When AuAl36B11N48 [P1] is calculated with HSE06 hybrid DFT, the calculated band gap is 1.3 eV.